With r2SCAN meta-GGA, we obtain for K2ZnSi2O6 (C2221) a hydrostatic piezoelectric charge coefficient of 0.0 pC/N, a maximum shear-mode piezoelectric charge coefficient of 6.6 pC/N and a maximum thickness-shear electromechanical coupling coefficient k² of 1.8 %.